Calculated properties

According to HSE06 hybrid DFT, SiGe (C2/c) has a mean distance from Ge to its 4 nearest neighbours of 2.430 Å.
According to r2SCAN meta-GGA, Nb4W2Mo3 (P-3m1) has a states at Fermi level with spin-orbit coupling of 0.51 per eV per atom.
According to r2SCAN+rVV10, Y2TeS (R3m) has a field gradient Vzz (Te) of 6.10 ×10²¹ V/m², a field gradient's asymmetry (Te) of 0.00, a field gradient Vzz (S) of -1.62 ×10²¹ V/m², a field gradient's asymmetry (S) of 0.00, a quadrupole coupling size (S) of 2.72 MHz and a highest NQR line (S) of 1.36 MHz.
According to r2SCAN meta-GGA, the iron tin germanide Fe3Sn2Ge (P6/mmm) has a shear modulus of 54.2 GPa, a Young's modulus of 138 GPa, a Poisson ratio of 0.28, a density of 7.63 g/cm³, a hydrostatic bulk modulus of 102 GPa and a universal anisotropy index of 0.27.
According to r2SCAN meta-GGA, the In-Ga-Sn compound In2Ga7Sn (Cmmm) has an energy of formation of 0.1 eV per atom.
At the r2SCAN meta-GGA level, MoFe14Ge (Cmmm) shows a mean Bader basin volume (Mo) of 14.4 Å³, a mean Bader basin volume (Fe) of 11.7 Å³ and a mean Bader basin volume (Ge) of 14.9 Å³.
At the r2SCAN+U level, the bismuth chromium oxide BiCrO4 (Fddd) shows a field gradient Vzz (Bi) of -2.33 ×10²¹ V/m², a field gradient's asymmetry (Bi) of 0.20, a quadrupole coupling size (Bi) of 23.7 MHz, a highest NQR line (Bi) of 3.94 MHz, a field gradient Vzz (Cr) of 9.19 ×10²¹ V/m² and a field gradient's asymmetry (Cr) of 0.57.
At the r2SCAN meta-GGA level, the V-Rh-Pd compound V4Rh4Pd5 (I4/m) shows a magnetisation of 0.21 T and a spin polarisation at Fermi level of 39 %.